When Y6SnSe2S3 (C2/m) is calculated with r²SCAN, the R(450 nm) is 32 %, the R(550 nm) is 34 %, the R(633 nm) is 39 % and the R(650 nm) is 40 %.

We ran r²SCAN on Ac (Fm-3m) and found that its R(450 nm) is 63 %, its R(550 nm) is 57 %, its R(633 nm) is 61 % and its R(650 nm) is 63 %.

When YScMg$_{14}$ (P4/mmm) is calculated with r²SCAN, the R(450 nm) is 71 %, the R(550 nm) is 74 %, the R(633 nm) is 77 % and the R(650 nm) is 77 %.

When Ac4Ir2Se (R-3m) is calculated with r2SCAN+rVV10, the R(450 nm) is 38 %, the R(550 nm) is 30 %, the R(633 nm) is 48 % and the R(650 nm) is 50 %.

When Ba2Pd6AlP (R-3m) is calculated with r²SCAN, the R(450 nm) is 51 %, the R(550 nm) is 48 %, the R(633 nm) is 48 % and the R(650 nm) is 49 %.

When LaRh$_{2}$Bi (R-3m) is calculated with r²SCAN, the R(450 nm) is 48 %, the R(550 nm) is 46 %, the R(633 nm) is 46 % and the R(650 nm) is 47 %.

When LaTiSi$_{3}$ (P6$_{3}$/mmc) is calculated with r²SCAN, the R(450 nm) is 54 %, the R(550 nm) is 45 %, the R(633 nm) is 46 % and the R(650 nm) is 47 %.

When Ac$_{2}$IrHg (R-3m) is calculated with r²SCAN, the R(450 nm) is 50 %, the R(550 nm) is 56 %, the R(633 nm) is 59 % and the R(650 nm) is 59 %.

When Sc3GaO (P63/mmc) is calculated with r²SCAN, the R(450 nm) is 41 %, the R(550 nm) is 41 %, the R(633 nm) is 45 % and the R(650 nm) is 46 %.

We ran r²SCAN on La$_{2}$W$_{2}$C$_{3}$ (C2/m) and found that its R(450 nm) is 41 %, its R(550 nm) is 44 %, its R(633 nm) is 51 % and its R(650 nm) is 53 %.

When WNiIr2 (Pmmm) is calculated with r²SCAN, the R(450 nm) is 61 %, the R(550 nm) is 63 %, the R(633 nm) is 64 % and the R(650 nm) is 64 %.

We ran r²SCAN on BaAgAu$_{10}$ (Pmmm) and found that its R(450 nm) is 48 %, its R(550 nm) is 55 %, its R(633 nm) is 57 % and its R(650 nm) is 58 %.

We ran r²SCAN on SrIr$_{6}$SiAs$_{3}$ (P-6m2) and found that its R(450 nm) is 49 %, its R(550 nm) is 51 %, its R(633 nm) is 47 % and its R(650 nm) is 47 %.

When Y2TeSe (R3m) is calculated with r2SCAN+rVV10, the R(450 nm) is 21 %, the R(550 nm) is 35 %, the R(633 nm) is 60 % and the R(650 nm) is 61 %.

We ran r2SCAN+rVV10 on NaAgCl$_{5}$ (C2/c) and found that its R(450 nm) is 8 %, its R(550 nm) is 17 %, its R(633 nm) is 17 % and its R(650 nm) is 17 %.

We ran r²SCAN on CuAgZn$_{5}$ (P4/mmm) and found that its R(450 nm) is 66 %, its R(550 nm) is 62 %, its R(633 nm) is 81 % and its R(650 nm) is 84 %.

When RhCuAgZn (F-43m) is calculated with r²SCAN, the R(450 nm) is 51 %, the R(550 nm) is 50 %, the R(633 nm) is 57 % and the R(650 nm) is 58 %.

When Y$_{3}$Pd$_{4}$In$_{4}$ (Immm) is calculated with r²SCAN, the R(450 nm) is 55 %, the R(550 nm) is 49 %, the R(633 nm) is 52 % and the R(650 nm) is 54 %.

We ran r²SCAN on Cu$_{5}$Ge$_{2}$ (R3m) and found that its R(450 nm) is 54 %, its R(550 nm) is 32 %, its R(633 nm) is 63 % and its R(650 nm) is 69 %.

We ran r²SCAN on CaNiBN (P4/nmm) and found that its R(450 nm) is 36 %, its R(550 nm) is 45 %, its R(633 nm) is 47 % and its R(650 nm) is 46 %.

We ran r²SCAN on NbNiGa (P6$_{3}$/mmc) and found that its R(450 nm) is 53 %, its R(550 nm) is 52 %, its R(633 nm) is 57 % and its R(650 nm) is 58 %.

When YNiIn$_{4}$ (Cmcm) is calculated with r²SCAN, the R(450 nm) is 61 %, the R(550 nm) is 62 %, the R(633 nm) is 62 % and the R(650 nm) is 62 %.

When PaCo2Ir (P4/mmm) is calculated with r²SCAN, the R(450 nm) is 53 %, the R(550 nm) is 54 %, the R(633 nm) is 50 % and the R(650 nm) is 50 %.

When CaRu$_{2}$SiC (Cmcm) is calculated with r²SCAN, the R(450 nm) is 43 %, the R(550 nm) is 44 %, the R(633 nm) is 44 % and the R(650 nm) is 46 %.